DFT results

fluorite EuF2 by BLYP → unit cell volume 209.4 Å³, number of atoms in the cell 12
Al2Ga3P4Sb (R3m, no. 160) by PBEsol0+SOC → volume of the conventional unit cell (hexagonal axes) 645.1 Å³, number of formula units Z 3, volume per atom 21.50 Å³
H2InBr5 (P1) by PBEsol+D3(BJ) → unit cell volume 199.9 Å³, number of atoms in the cell 8, volume per atom 24.99 Å³
AsCs2LiNa3Sb (Pm, no. 6) by HSE06 hybrid DFT → cell volume 279.6 Å³, number of formula units Z 1
Ca2Ag3 (P-3m1) by WC → unit-cell volume 125.9 Å³, number of atoms in the cell 5, volume per atom 25.19 Å³
BaPS3 (P21/c, no. 14) by DFT (PBEsol) → cell volume V 499.2 Å³, number of atoms in the cell 20
Zr-Zn compound ZrZn3 (P63/mmc, no. 194) by r2SCAN meta-GGA → unit cell volume (8 atoms) 128.1 Å³
ZrWN (zirconium tungsten nitride) (P3m1, no. 156) by r2SCAN meta-GGA → unit cell volume 41.84 Å³, number of atoms in the cell 3